First-principles data

- CoMn2Sn (space group Imm2): r2SCAN meta-GGA cell volume V 120.6 Å³, number of formula units Z 2
- K2PtCl6-type rubidium hexachlorozirconate: r2SCAN meta-GGA cell volume V (Z = 4) 1059 Å³, volume per atom 29.41 Å³
- LaZrNO2 (space group I212121): MACE-MPA-0+D3(BJ) (machine-learned potential) cell volume V 283.5 Å³, number of formula units Z 4
- AgBa (space group P63/mmc): r2SCAN+rVV10 cell volume V (8 atoms) 327.2 Å³
- Be3H4F2 (space group P1): r2SCAN meta-GGA cell volume V 90.72 Å³, number of formula units Z 1
- B2GaLaO6 (space group R3): MACE-MPA-0+D3(BJ) (machine-learned potential) cell volume V (hexagonal axes, 30 atoms) 353.5 Å³
- BiCs3S3 (space group P213): r2SCAN meta-GGA cell volume V 1119 Å³, number of formula units Z 4
- O6RuVY (space group Cccm): r2SCAN meta-GGA cell volume V (Z = 8) 866.9 Å³, volume per atom 12.04 Å³
- GaInO3 (space group P2/m): GAM cell volume V (10 atoms) 186.1 Å³
- H2NiO4Sn (space group Fdd2): r2SCAN+U cell volume V 564.5 Å³, number of formula units Z 8
- LiMoO3 (space group Cc): r2SCAN+U cell volume V 204.4 Å³, number of formula units Z 4
- palmierite-type Ba3Nb2O8: r2SCAN meta-GGA cell volume V (hexagonal axes) 679.0 Å³, number of formula units Z 3
- N5Sc3Y2 (space group Immm): r2SCAN meta-GGA cell volume V (20 atoms) 255.3 Å³
- Li3Er3SnS8 (space group R-3m): r2SCAN meta-GGA cell volume V (hexagonal axes, Z = 3) 945.5 Å³
- CdS2SeZn2 (space group P3m1): r2SCAN meta-GGA cell volume V 134.4 Å³, number of formula units Z 1
- Nb4TaZn (space group P4/mmm): r2SCAN meta-GGA cell volume V 103.9 Å³, number of atoms in the cell 6
- tantalum phosphide (space group P-6m2): DFT (PBEsol) cell volume V (Z = 1) 30.94 Å³
- AgPd2W (space group P4/mmm): r2SCAN meta-GGA cell volume V (Z = 1) 62.13 Å³
- HfN2Ta (space group Pbcm): DFT (PBEsol) cell volume V (16 atoms) 174.2 Å³
- AuIn2Pt5 (space group I4/mmm): r2SCAN meta-GGA cell volume V 263.4 Å³, number of atoms in the cell 16
- ordered Nb0.5Ta0.5 (space group R-3m): DFT (PBEsol) cell volume V (hexagonal axes, 6 atoms) 108.0 Å³, volume per atom 17.99 Å³
- V4W3 (space group R-3m): DFT (PBEsol) cell volume V (hexagonal axes, 21 atoms) 295.4 Å³
- HfO40Pd8Se15 (space group P1): r2SCAN+rVV10 cell volume V 890.9 Å³, number of atoms in the cell 64, volume per atom 13.92 Å³
- Y4FePb12 (space group Im-3m): DFT (PBE) cell volume V 978.5 Å³, number of formula units Z 2, volume per atom 28.78 Å³